AlSiCN(11-20) slab (P3m1), against: TiO2; HSE06, as a correction to r2SCAN+rVV10; surface ionisation energy calculated with HSE06 4.72 eV; depth of the HSE06 conduction band minimum below the vacuum level 2.74 eV
Bi3O2Se3(001) slab (I4/mmm); HSE06, as a correction to r2SCAN+rVV10; surface ionisation energy calculated with HSE06 5.32 eV; depth of the HSE06 conduction band minimum below the vacuum level 4.43 eV
CuAl2AsSe2(100) slab (I-4m2); HSE06, as a correction to r2SCAN+rVV10; surface ionisation energy calculated with HSE06 5.69 eV; depth of the HSE06 conduction band minimum below the vacuum level 3.77 eV
CaSnCl4(100) slab (C2/m); HSE06, as a correction to r2SCAN+rVV10; surface ionisation energy calculated with HSE06 7.18 eV; HSE06 electron affinity of the most stable surface 3.43 eV
Pb2CoWO6 (C2/m), (10-1) surface; HSE06, as a correction to r2SCAN+rVV10; surface ionisation energy calculated with HSE06 6.26 eV; depth of the HSE06 conduction band minimum below the vacuum level 3.44 eV